Crystal	Symmetry	Case	Method	Result
cubic Ru<sub>2</sub>NbSc	Fm-3m, no. 225	-	r2SCAN	phonon-limited resistivity at 300 K along the best direction in r2SCAN, with any correction for spin-orbit coupling 8.65 μΩ cm
rhombohedral Cu<sub>2</sub>Pd<sub>2</sub>Ba<sub>3</sub>	R-3m, no. 166	spin-orbit: if heavy	r2SCAN	phonon-limited resistivity at 300 K along the best direction in r2SCAN, with any correction for spin-orbit coupling 20.83 μΩ cm; ratio of the highest to the lowest resistivity by direction in r2SCAN, with any correction for spin-orbit coupling 1.90; phonon-limited resistivity at 77 K by Ziman's formula in r2SCAN, with any correction for spin-orbit coupling 5.32 μΩ cm; rise of the phonon-limited resistivity with temperature at 300 K in r2SCAN, with any correction for spin-orbit coupling 0.343 % per K; Drude lifetime of the electrons at 300 K in r2SCAN, with any correction for spin-orbit coupling 18.8 fs; plasma energy in r2SCAN 3.25 eV